First-principles data

formula	space group	case	method	remark	result
Mo<sub>3</sub>IrCuAl<sub>3</sub>	P3m1	-	r²SCAN	doubtful: the average over energy may be far from the value at the Fermi level itself, and can even change the other way	density of states within about 0.2 eV of the Fermi energy 0.454 states/eV per atom
TiNbGeC	P-3m1	-	r2SCAN+rVV10	-	density of states within about 0.2 eV of the Fermi energy 0.410 states/eV per atom
Ce2IrGe	P21/m	-	rVV10+SOC	-	density of states within about 0.2 eV of the Fermi energy 2.319 states/eV per atom; maximum local spin moment 0.349 μB; maximum absolute local orbital moment 0.163 μB
MgSc<sub>2</sub>Pt<sub>2</sub>	Immm	-	PBEsol+SOC	-	density of states within about 0.2 eV of the Fermi energy 0.750 states/eV per atom
WAl	P6<sub>3</sub>/mmc	constrained to the TaAl lattice	optB88-vdW	-	density of states within about 0.2 eV of the Fermi energy 0.664 states/eV per atom; average v<sub>F</sub> 5.660 10⁵ m/s
Ni<sub>2</sub>Ru<sub>3</sub>	R-3m	constrained to the Ni<sub>2</sub>Cu<sub>3</sub> lattice	LDA	-	density of states within about 0.2 eV of the Fermi energy 1.260 states/eV per atom
WRhPtNi	I-4m2	-	LDA	-	density of states within about 0.2 eV of the Fermi energy 0.646 states/eV per atom; average v<sub>F</sub> 3.998 10⁵ m/s
NbV<sub>2</sub>Sn	Ama2	-	r2SCAN+D3(BJ)	-	density of states within about 0.2 eV of the Fermi energy 1.150 states/eV per atom
alpha-Ti	-	-2.4% [1-100] uniaxial strain	vdW-DF3-opt2	-	density of states within about 0.2 eV of the Fermi energy 1.162 states/eV per atom; average v<sub>F</sub> 2.658 10⁵ m/s; E<sub>strain</sub> 4.669 meV/atom; σ<sub>uniaxial</sub> (tensile > 0) -3.242 GPa
Y<sub>3</sub>RhGa<sub>3</sub>Si<sub>2</sub>	P-62m	-	optB88-vdW	-	density of states within about 0.2 eV of the Fermi energy 0.278 states/eV per atom
Pt7Ni	Fm-3m	-1% biaxial strain in the (001) plane	WC	-	density of states within about 0.2 eV of the Fermi energy 1.699 states/eV per atom; spin polarization ratio near the Fermi energy -26.52 %; maximum local spin moment 0.935 μB
Pd<sub>2</sub>Tl<sub>3</sub>	P-3m1	-	HSE06	-	density of states within about 0.2 eV of the Fermi energy 0.243 states/eV per atom
Ni<sub>2</sub>PtSi	Pmma	-	LDA	doubtful: the cell's symmetry or starting geometry may have kept it from a lower structure	density of states within about 0.2 eV of the Fermi energy 0.619 states/eV per atom
MnFe<sub>2</sub>Co<sub>2</sub>	Fmm2	-	PBEsol	-	density of states within about 0.2 eV of the Fermi energy 1.252 states/eV per atom; spin polarization ratio near the Fermi energy -4.36 %; maximum local spin moment 2.575 μB
V<sub>3</sub>Au<sub>2</sub>	I4/mmm	-	LDA	-	density of states within about 0.2 eV of the Fermi energy 0.812 states/eV per atom
Sc6HfGeN	F-43m	-	MS-B86bl	-	density of states within about 0.2 eV of the Fermi energy 1.095 states/eV per atom
HfZr<sub>2</sub>MoC<sub>4</sub>	R3m	(11-20) facet, 6.5 Å thick	BLYP	-	density of states within about 0.2 eV of the Fermi energy 0.402 states/eV per atom
CaRuP	-	(100) thin film, roughly 12 angstroms thick, using the ordered phase's crystallographic axes, outermost calcium atoms replaced by magnesium	HSE12	-	density of states within about 0.2 eV of the Fermi energy 0.421 states/eV per atom
Mg3YSc3	P63/m	(0001) surface, 13.1 Å film	r²SCAN	-	density of states within about 0.2 eV of the Fermi energy 1.595 states/eV per atom
Sr<sub>3</sub>PdAs<sub>4</sub>	Immm	-	r²SCAN	-	density of states within about 0.2 eV of the Fermi energy 0.235 states/eV per atom
TaAs	Immm	constrained to the TaSi lattice	r²SCAN	-	density of states within about 0.2 eV of the Fermi energy 0.558 states/eV per atom; average v<sub>F</sub> 5.434 10⁵ m/s; directionally averaged bare plasma frequency 5.460 eV; directionally averaged resistivity–mean free path product 9.878 10⁻¹⁶ Ω m²
W3SSe5	P3m1	-	r2SCAN+rVV10	-	density of states within about 0.2 eV of the Fermi energy 0.365 states/eV per atom; Hill shear modulus 28.19 GPa; modulus of elasticity (Hill average) 69.79 GPa; c<sub>11</sub> 154.2 GPa; c<sub>12</sub> -2.77 GPa; c<sub>13</sub> 27.06 GPa
In<sub>2</sub>SnSTe<sub>2</sub>	P3m1	-	HISS	-	density of states within about 0.2 eV of the Fermi energy 0.042 states/eV per atom
La<sub>2</sub>Sb	I4/mmm	+3.6% equibiaxial strain in (001)	PBEsol+SOC	-	density of states within about 0.2 eV of the Fermi energy 1.486 states/eV per atom